Calculated properties

Crystal & Symmetry & System & Method & Result \\
\hline
U(C$_2$O$_4$)$_2$·2H$_2$O & No. 15 & - & r2SCAN+rVV10 & modulus of elasticity in shear 15.7 GPa; tensile modulus 41.5 GPa; negative ratio of transverse to axial strain 0.32; crystallographic density D$_x$ 3.71 g/cm^3; hydrostatic bulk modulus 22.6 GPa; universal anisotropy index A^U 14 \\
Li$_2$PdBr$_6$ & No. 162 & neutral bromine vacancy, supercell of 27 atoms & rVV10 & total spin magnetic moment of the cell 1 μB; largest atomic spin magnetic moment 0.398 μB \\
chromatite (calcium chromate) & - & chromium vacancy, optimal growth conditions for forming the defect & r2SCAN with HSE06 band edges & formation energy in the +2 charge state with the Fermi level at the valence band maximum 2.13 eV; formation energy in the +1 charge state with the Fermi level at the valence band maximum 2.77 eV; formation energy in the 0 charge state with the Fermi level at the valence band maximum 5.63 eV; formation energy in the -1 charge state with the Fermi level at the valence band maximum 9.43 eV; formation energy in the -2 charge state with the Fermi level at the valence band maximum 13.15 eV \\
Y2AgZn3 & Fmmm & - & r²SCAN & silver electric field gradient (V$_{zz}$) 14.4 ×10²¹ V/m²; asymmetry parameter η of the Ag EFG tensor 0.08 \\